DFT results

[DFT-r2SCAN] Ti₂FePd₉ (P4/mmm): calculated band gap = 0.00 eV
[r2SCAN+rVV10 with HSE06 band edges] Mg2Cd2TeSe3 (C2), interstitial H: transition level above valence band (+1/-1) = 1.48 eV, transition level below conduction band (+1/-1) = 0.90 eV
[DFT-HSE06] SiO₂ (Pna2₁): calculated band gap = 7.62 eV; vs expt.: SiO2 (phase not stated): band gap 9.0 eV (300 K)
[PET-OMat-S+D3(BJ) (machine-learned potential)] BaSr3SbBr5 (Imm2): formation energy = -2.11 eV/atom
[r2SCAN+rVV10] CaGe₃Se₄ (Pm): electrons per atom (filled shells, Ge 4s) = 1.9, band centre from the valence band top (filled shells, Ge 4s) = -7.30 eV, electrons per atom (filled shells, Ge 4p) = 2.0, electrons per atom (filled shells, Se 4p) = 4.6, band centre from the valence band top (filled shells, Se 4p) = -3.34 eV
[DFT-r2SCAN] tetragonal KN₃ (I4/mcm): mean on site force constant (K) = 36 N/m, mean on site force constant (N) = 680 N/m
[r2SCAN+rVV10] Nb2MoTe4 (P-1): volume = 23.7 Å³/atom
[DFT-r2SCAN] CoPtIr₂Ge₂Si₆ (Pm), -1% equibiaxial strain in (001): lattice constant a = 6.955 Å, lattice constant b = 3.902 Å, lattice constant c = 7.143 Å, density = 8.701 g/cm³, mean distance to the nearest neighbour = 2.375 Å, shortest distance from Ge to its first shell of neighbours = 2.382 Å